Simulation summary

At the r2SCAN meta-GGA level, barium zirconate [P6$_{3}$/mmc] shows a net moment per formula unit of 0.00 μB.

According to r2SCAN meta-GGA, La4NiSb [P21/m] has a net moment per formula unit of 0.00 μB.

At the r2SCAN+SOC level, Cr1 O8 Rb1 S2 [P$\bar{3}$] shows a net moment per formula unit of 3.0 μB.

According to r2SCAN meta-GGA, B1 Si1 U1 [P6$_{3}$/mmc] has a net moment per formula unit of 0.00 μB.